Simulation summary

When Sr₄BiSbBr₂ [#11] is calculated with PBEsol, the cell volume (Z = 2) is 574.7 Å³.
When CoFe₂O₄ [#227] is calculated with MACE-MPA-0 (machine-learned potential), the cell volume (Z = 8) is 635.9 Å³ and the volume per atom is 11.36 Å³.
We ran r2SCAN on Ca2Pd2Pt4P [I4/mmm] and found that its cell volume is 312.5 Å³, its number of formula units Z is 2 and its volume per atom is 17.36 Å³.
We ran r2SCAN on CoGe₂ [#225] and found that its cell volume is 175.7 Å³ and its number of formula units Z is 4.
When Bi₃Se₄ [#166] is calculated with rev-vdW-DF2, the volume of the conventional unit cell (hexagonal axes) is 611.8 Å³, the number of atoms in the cell is 21 and the volume per atom is 29.13 Å³.
We ran PET-OMat-S (machine-learned potential) on RbLi2SrSe4 [I4mm] and found that its volume of the conventional unit cell (Z = 2) is 402.6 Å³.
When BiSb₃Se₃Te₃ [#8] is calculated with PBE+D3(BJ), the unit-cell volume (Z = 2) is 586.9 Å³.
When Al₂PAs [#115] is calculated with SevenNet-0 (machine-learned potential), the unit cell volume is 88.44 Å³, the number of formula units Z is 1 and the volume per atom is 22.11 Å³.
When Ag2CdSiSeTe3 [Cm] is calculated with r2SCAN, the conventional cell volume is 479.6 Å³, the number of atoms in the cell is 16 and the volume per atom is 29.98 Å³.
When CsPuSnI₆ [#149] is calculated with r²SCAN+U, the cell volume V is 486.9 Å³, the number of formula units Z is 1 and the volume per atom is 54.10 Å³.
When NiSi₃As [#156] is calculated with r2SCAN, the conventional cell volume (Z = 4) is 351.4 Å³.
When LaNiGe3 [I4mm] is calculated with r2SCAN, the cell volume is 187.9 Å³ and the number of formula units Z is 2.
When AuSbO₂ [#12] is calculated with PBEsol, the volume of the unit cell is 269.6 Å³, the number of formula units Z is 4 and the volume per atom is 16.85 Å³.
We ran r2SCAN on Li₄PtIn [#191] and found that its volume of the unit cell (Z = 1) is 92.76 Å³.
We ran r²SCAN+D3(BJ) on C14H9I [Pnma] and found that its volume of the unit cell (96 atoms) is 1064 Å³ and its volume per atom is 11.09 Å³.
We ran r²SCAN-L on K₂PtF₄Cl₂ [#139] and found that its cell volume is 338.0 Å³ and its number of atoms in the cell is 18.
We ran LC-ωPBE on InAl4AsPSb3 [Cm] and found that its cell volume V is 516.9 Å³, its number of formula units Z is 2 and its volume per atom is 25.85 Å³.
When TlAlS₂ [#12] is calculated with HSE06, the unit-cell volume (16 atoms) is 443.0 Å³.
When τ-boride Hf₂Co₂₁B₆ is calculated with r2SCAN, the conventional cell volume is 1166 Å³ and the number of atoms in the cell is 116.
We ran PBEsol on Gd₃ScO [#221] (remark: not the ground state) and found that its cell volume V is 112.5 Å³ and its number of atoms in the cell is 5.
When ordered Ge₀.₁₂₅Si₀.₈₇₅ [#38] is calculated with r2SCAN, the volume of the conventional unit cell (16 atoms) is 327.1 Å³.
When Nb₂TiSiC₄ [#156] is calculated with r2SCAN, the volume of the unit cell (8 atoms) is 103.8 Å³.
We ran r²SCAN+rVV10 on Ba2TiWS6 [P-3m1] and found that its unit cell volume is 224.6 Å³ and its number of atoms in the cell is 10.
When RbLi₅Bi₂ [#156] is calculated with PBEsol+D3(BJ), the unit cell volume is 197.8 Å³, the number of formula units Z is 1 and the volume per atom is 24.72 Å³.